DFT results

compound & space group & functional & result \\
\hline
AlGaGeMgN$_4$ & Ima2 & DFT-LDA & unit-cell volume 356.2 Å³; number of formula units Z 4 \\
HfSnTe4 & I-4, No. 82 & r2SCAN meta-GGA & unit cell volume (Z = 2) 481.6 Å³ \\
BrCa$_2$KSb$_2$Te$_2$Y$_2$Zr & P4/nmm & DFT-LDA & cell volume (22 atoms) 618.0 Å³ \\
Hf3TiO8 & P-43m & DFT (PBEsol) & volume of the conventional unit cell 126.1 Å³; number of formula units Z 1 \\
Rb2Na2HfTe4 & C222 & rev-vdW-DF2 & cell volume (18 atoms) 742.1 Å³; volume per atom 41.23 Å³ \\
beta-SeSn & - & rev-vdW-DF2 & volume of the unit cell (8 atoms) 214.4 Å³ \\
BaNiS$_2$ & P4/nmm & optB86b-vdW & cell volume V (Z = 2) 169.8 Å³ \\
CsSiO2(OH) & Cc & r2SCAN+rVV10 & unit cell volume 360.2 Å³; number of formula units Z 4; volume per atom 15.01 Å³ \\
IrRu & P$\bar{6}$m2 & r2SCAN meta-GGA & unit-cell volume 27.70 Å³; number of atoms in the cell 2 \\
Sr4Sn2MoO10 & P21/c & r2SCAN meta-GGA & unit cell volume (34 atoms) 467.2 Å³ \\
rock salt CTi & Fm$\bar{3}$m & SCAN & conventional cell volume 80.82 Å³; number of atoms in the cell 8 \\
Ga$_3$PSb$_2$ & P3m1 & PET-OMAD-S (machine-learned potential) & volume of the conventional unit cell (Z = 1) 153.3 Å³ \\
ScB7P8 & Pmm2 & r2SCAN+D3(BJ) & unit cell volume (16 atoms) 251.0 Å³; volume per atom 15.69 Å³ \\
AlAu$_3$ & Pm$\bar{3}$m & HSE06 hybrid DFT & unit cell volume (Z = 1) 67.38 Å³; volume per atom 16.85 Å³ \\
stibnite-type Bi$_2$S$_3$ & - & PET-OMat-S+D3(BJ) (machine-learned potential) & cell volume V (20 atoms) 483.3 Å³; volume per atom 24.16 Å³ \\
OPbY & P4/nmm & r2SCAN meta-GGA & unit cell volume 126.1 Å³; number of atoms in the cell 6 \\
BaLiP & P6$_3$/mmc & r2SCAN+rVV10 & unit-cell volume 152.2 Å³; number of formula units Z 2 \\
Hf$_5$MnZn$_5$Zr & Imm2 & DFT (PBEsol) & unit cell volume 409.0 Å³; number of formula units Z 2; volume per atom 17.04 Å³ \\
W18O49 & P2/m & vdW-DF3-opt2 & unit cell volume 891.8 Å³; number of formula units Z 1 \\
open-framework Si (Si24) & - & SCC-DFTB (tight binding) & unit cell volume 527.7 Å³; number of atoms in the cell 24 \\
spinel MgO$_4$Rh$_2$ & - & r2SCAN+U & unit cell volume 624.4 Å³; number of formula units Z 8; volume per atom 11.15 Å³ \\
AsInO$_4$ & P3$_1$21 & CHGNet 0.3.0+D3(BJ) (machine-learned potential) & unit cell volume 247.8 Å³; number of formula units Z 3; volume per atom 13.77 Å³ \\
HgIn$_2$S$_4$ & I$\bar{4}$ & r2SCAN meta-GGA & unit-cell volume 366.8 Å³; number of formula units Z 2 \\
O$_5$SnZn$_4$ & R3m & DFT (PBE) & volume of the unit cell (hexagonal axes) 405.3 Å³; number of atoms in the cell 30 \\
B20 MnSi & P2$_1$3 & MACE-MPA-0 (machine-learned potential) & conventional cell volume (Z = 4) 94.12 Å³ \\
As$_2$S$_3$SeSr & P1 & r2SCAN meta-GGA & volume of the unit cell (Z = 1) 194.8 Å³ \\
Tm2Ta3Ge4 & P21/c & r2SCAN meta-GGA & unit-cell volume 327.6 Å³; number of atoms in the cell 18 \\
Ga2Al5P7 & R3m & DFT (PBEsol) & volume of the unit cell (hexagonal axes, Z = 3) 855.4 Å³ \\
CuLaO$_3$ & Imma & r2SCAN meta-GGA & unit cell volume 229.6 Å³; number of atoms in the cell 20 \\
rutile F$_2$Ni & P4$_2$/mnm & CHGNet 0.3.0 (machine-learned potential) & volume of the unit cell (Z = 2) 69.24 Å³; volume per atom 11.54 Å³ \\
zinc blende BP & - & DFT (PBE) & cell volume 93.97 Å³; number of formula units Z 4; volume per atom 11.75 Å³ \\
Cd$_4$P$_3$Rb & R$\bar{3}$m & r2SCAN+rVV10 & conventional cell volume (hexagonal axes) 597.1 Å³; number of atoms in the cell 24 \\